DFT results

## Pd8Pt2Ge (#12)
DFT-r2SCAN results
density of states at the Fermi level: 1.15 per eV per atom

## Pd3Ag2Au (#11)
DFT-r2SCAN results
density of states at the Fermi level: 0.52 per eV per atom

## Mg2AgAu2 (#12)
DFT-r2SCAN results
density of states at the Fermi level: 0.26 per eV per atom

## Na3CeMn2Se6 (#12)
DFT-r2SCAN results
density of states at the Fermi level: 0.34 per eV per atom

## YSc3C2Te2 (#156)
DFT-r2SCAN results
density of states at the Fermi level: 0.18 per eV per atom

## Y3ZnC3 (#51)
r2SCAN+rVV10 results
density of states at the Fermi level: 0.27 per eV per atom

## CuPdRhSe4 (Imma)
DFT-r2SCAN results
density of states at the Fermi level: 0.32 per eV per atom

## CaCo2Ga3 (Cmcm)
DFT-r2SCAN results
density of states at the Fermi level: 0.52 per eV per atom

## Ga5Al (P21/m)
DFT-r2SCAN results
density of states at the Fermi level: 0.32 per eV per atom

## Ti2PtC (#166)
DFT-r2SCAN results
density of states at the Fermi level: 0.59 per eV per atom

## HoFe2B2 (#139)
DFT-r2SCAN results
density of states at the Fermi level: 0.29 per eV per atom

## TiCuAuGa (#216)
DFT-r2SCAN results
density of states at the Fermi level: 0.46 per eV per atom

## CaTiPd6 (#123)
DFT-r2SCAN results
density of states at the Fermi level: 0.61 per eV per atom

## SrLa2In9 (#123)
DFT-r2SCAN results
density of states at the Fermi level: 0.55 per eV per atom

## BaZnGa (#12)
DFT-r2SCAN results
density of states at the Fermi level: 0.53 per eV per atom

## hexagonal MnNiGa
DFT-r2SCAN results
density of states at the Fermi level: 0.39 per eV per atom